First-principles data

Q: What does PET-MAD, harmonic, at constant volume, on a structure that the potential relaxed and DFT didn't give for Cu3RhCl6 (R3)?
A: The harmonic heat capacity at 298 K by a learned potential is 230 J/(mol K).

Q: What does a learned potential, harmonic, at constant volume, on a structure that the potential relaxed and DFT didn't give for hexagonal LaPtSn (P-62m)?
A: The harmonic heat capacity at 298 K by a learned potential is 72.9 J/(mol K).